Al$_2$RuPd in Fm$\bar{3}$m was studied in optB88-vdW, where its conventional cell volume (16 atoms) equals 225.2 Å³ and its volume per atom equals 14.07 Å³.

Within PBEsol, pyrochlore Lu$_2$Zr$_2$O$_7$ in Fd$\bar{3}$m is found to have a unit cell volume (Z = 8) of 1108 Å³.